Computed values

| compound | space group | method | remark | result |
|---|---|---|---|---|
| CuAg7 | Fm-3m | DFT (r2SCAN) | - | cell volume 531.8 Å³; number of atoms in the cell 32 |
| L12 ScPd3 | Pm-3m | DFT (PBE) | - | cell volume (Z = 1) 64.39 Å³ |
| NaCuSe | P4/nmm | DFT (PBE) | - | cell volume 115.9 Å³; number of formula units Z 2; volume per atom 19.32 Å³ |
| ScSF | Pmmn | HSE06+D3 | - | cell volume (Z = 2) 113.1 Å³; volume per atom 18.84 Å³ |
| LiSn2N3 | Cmc21 | DFT (r2SCAN) | - | cell volume 338.2 Å³; number of formula units Z 4 |
| ordered NbW0.5Mo0.5O4 | Cmm2 | PET-OMat-S (machine-learned potential) | doubtful: it relaxed to a cell whose proportions differ from the given one's by over 8% | cell volume 302.6 Å³; number of atoms in the cell 24; volume per atom 12.61 Å³ |
| HgCd3SSe3 | P3m1 | WC | - | cell volume 219.8 Å³; number of formula units Z 1 |
| NiYbH3 | Pm-3m | DFT (r2SCAN) | - | cell volume (5 atoms) 42.30 Å³; volume per atom 8.460 Å³ |
| AlGa4InN6 | P3m1 | DFT (PBEsol) | - | cell volume (Z = 1) 142.4 Å³; volume per atom 11.86 Å³ |
| TaVS5 | I4mm | SevenNet-l3i5 (machine-learned potential) | - | cell volume 446.1 Å³; number of formula units Z 2; volume per atom 31.87 Å³ |
| NaTaO3 | R-3 | PET-MAD-S 1.6+D3(BJ) (machine-learned potential) | - | cell volume (hexagonal axes) 376.6 Å³; number of atoms in the cell 30 |
| MgAgAuZn2 | Cmcm | DFT (r2SCAN) | - | cell volume 348.8 Å³; number of formula units Z 4; volume per atom 17.44 Å³ |
| silicon monotelluride (SiTe) | Cmc21 | r2SCAN+D4 | - | cell volume (8 atoms) 231.5 Å³ |
| Ag2ScYGe2 | P3m1 | DFT (r2SCAN) | - | cell volume (Z = 1) 119.5 Å³ |
| V3Se4 | C2/m | PET-OMat-S (machine-learned potential) | - | cell volume 252.5 Å³; number of atoms in the cell 14; volume per atom 18.04 Å³ |
| wurtzite magnesium telluride | P63mc | DFT (r2SCAN) | - | cell volume (Z = 2) 134.9 Å³ |